DFT results

At the DFT-HSE06 level, the (100) facet of orthorhombic perovskite sodium uranate(V) (terminated by 2 O over NaO, from the bulk band edges) shows a surface electron affinity of 2.08 eV.